Formula, Symmetry, Case, measured, Theory, Remark, Result
monoclinic PtNbSe4, #10, -, -, r2SCAN+D3(BJ), -, density ρ 7.436 g/cc; mean NN distance 2.545 angstrom; unit cell dimension a 5.909 angstrom; lattice constant b 3.641 angstrom; unit-cell parameter c 6.267 angstrom; β (conventional cell) 90.54 degrees
monoclinic CaNiSi2O6, #15, -, -, r2SCANh, -, calculated energy band gap 5.32 eV
tetragonal Pt2AuGa2, #127, "(100) facet, 3.7 Å thick film", -, hybrid DFT (HSE06), -, electron work function 4.75 eV
AgPdO2, P2/m, -, -, r2SCAN with spin–orbit coupling, "The undoped crystal's own electrons and holes change the coefficient by 10 μV/K or more up to 10¹⁸ per cm³ at 300 K, up to 10²⁰ at 600 K and up to 10²¹ at 900 K, and the second set's often at heavier doping and lower temperature too. Those values, of which some even have their sign reversed, hang on the gap, and on giving electrons and holes the same relaxation time. r2SCAN usually makes a gap too narrow. HSE06 gives these bands a gap of 1.23 eV", undoped Seebeck coefficient α at 300 K (scattering rate ∝ DOS) -293 μV/K; undoped Seebeck coefficient α at 600 K (scattering rate ∝ DOS) -215 μV/K; undoped Seebeck coefficient α at 900 K (scattering rate ∝ DOS) -178 μV/K
tetragonal ErBi2O4Cl, #123, temp. 300 K, -, DFT (r2SCAN), -, third- to second-order force ratio F_3/F_2 in percent at classical thermal displacements 15; percentage contribution of four-phonon processes to the scattering of heat-carrying phonons 8; tunnelling contribution as a percentage of thermal conductivity 3
triclinic Ni8OSe15, #1, -, -, DFT (r2SCAN), -, density ρ 6.34 g/cc
ZnMn3O6, P21/c, -, -, r2SCAN+U, -, hull distance 90 meV atom⁻¹; density ρ 5.37 g/cc
Lu3Ga5O12 garnet, -, "Mn_Ga center, Wyckoff position 24d at (0.38, 0, 0.25)", -, r2SCAN with HSE06 band edges, -, (+3/+2) level's depth below the conduction band minimum 4.84 eV; (+2/+1) level relative to the valence band maximum 1.91 eV; (+2/+1) level's depth below the conduction band minimum 3.29 eV; (+1/0) level relative to the valence band maximum 2.62 eV; (+1/0) level's depth below the conduction band minimum 2.58 eV
orthorhombic W3VCN, #44, under biaxial strain of +3% in the (010) plane, -, DFT (PBEsol), -, density of states N(E) averaged over approximately E_F ± 0.2 eV 0.454 states/eV per atom; strain energy per atom 46.12 meV atom⁻¹; half-trace of the in-plane stress tensor (compression negative) 19.74 GPa
trigonal NbTi3Sb2P2, #156, +3% uniaxial deformation along [0001], -, DFT (PBEsol), -, lowest ω_opt(Γ) (< 0 if imaginary) 95.35 cm^-1
cubic Sc12Fe6Sn, #204, -, -, DFT (r2SCAN), -, D(E_F) with spin-orbit interaction 0.86 per eV per atom
Sn3Ge6Si, R3m, -, -, DFT (r2SCAN), -, average volume per atom 26.1 Å³/atom
tetragonal Hf2FePtBi2, #122, -, -, DFT (r2SCAN), -, gravimetric heat capacity at constant volume (298 K) 0.140 kJ/(kg K)
rhombohedral Na2TlSnBr6, #146, -, -, r2SCAN+rVV10, -, hull distance 88 meV atom⁻¹; cohesive energy 2.86 eV/atom; density ρ 4.38 g/cc; E_form (SOC) -1.140 eV/atom
melt-quenched amorphous GeAsTeSe (atomic ratio Ge:As:Te:Se = 21:26:43:10), -, -, -, r2SCAN+rVV10, a learned potential made the glass; this method failed its lab check; its conductivities tend to be low, Allen–Feldman thermal conductivity κ_AF at 300 K 0.136 W/m-K; thermal diffusivity at 300 K 0.107 mm²/s
monoclinic LiTlHPO3, #5, -, -, r2SCAN and r2SCAN+rVV10, -, ε_s 11.4
triclinic AgNb2F12, #2, -, -, r2SCAN+rVV10 and HSE06, -, ε_s 6.3
rhombohedral ZnSe, #160, -, "ZnSe (F-43m): shear modulus 28.5 GPa (polycrystal), Young's modulus 66 GPa (single crystal), Poisson's ratio 0.28 (polycrystal, CVD), density 5.27 g/cm³ (300 K), bulk modulus 62.5 GPa", DFT (r2SCAN), -, modulus of rigidity 29.7 GPa; tensile modulus 77.4 GPa; Poisson coefficient 0.30; density ρ 5.27 g/cc; hydrostatic bulk modulus 65.0 GPa; universal anisotropic index 0.26
monoclinic Cu2O, #11, -, "Cu2O (phase not stated): band gap 2.1 eV (low temperature, from exciton series, optical absorption)", hybrid DFT (HSE06), -, calculated energy band gap 0.36 eV
trigonal ordered Si0.5Ge0.25Sn0.25, #156, "(10-10) plane strained biaxially by -3%, remaining dimensions unchanged", -, DFT (r2SCAN), -, density of states N(E) averaged over approximately E_F ± 0.2 eV 0.100 states/eV per atom; strain energy per atom 26.93 meV atom⁻¹; half-trace of the in-plane stress tensor (compression negative) -6.209 GPa
Ca5Zn3, Fmmm, "Ag substituting for Zn (site 2 of 3), 1 in 12", -, DFT (r2SCAN), -, density of states N(E) averaged over approximately E_F ± 0.4 eV 0.804 states/eV per atom
SrAu2Al, Pnma, -, -, DFT (r2SCAN), -, interband ε_2 at 0.5 eV 50; interband ε_2 at 0.75 eV 50; interband ε_2 at 1 eV 47; interband ε_2 at 1.25 eV 32; interband ε_2 at 1.5 eV 23; interband ε_2 at 2 eV 15
orthorhombic YBiO3, #62, Bi_i center, -, hybrid DFT (HSE06), further charges may be stable, (+5/+3) level relative to the valence band maximum 0.33 eV; (+5/+3) level's depth below the conduction band minimum 3.62 eV; (+3/+1) level relative to the valence band maximum 1.66 eV; (+3/+1) level's depth below the conduction band minimum 2.28 eV
rhombohedral Bi2Se3, R-3m, "interstitial Se, in the growth that favours it most", -, r2SCAN+rVV10 with HSE06 band edges, -, "E_f(q = +4, E_F = E_VBM) 1.16 eV; E_f(q = +3, E_F = E_VBM) 1.39 eV; E_f(q = +2, E_F = E_VBM) 0.99 eV; E_f(q = +1, E_F = E_VBM) 1.40 eV; E_f(q = 0, E_F = E_VBM) 1.41 eV; E_f(q = -2, E_F = E_VBM) 3.71 eV"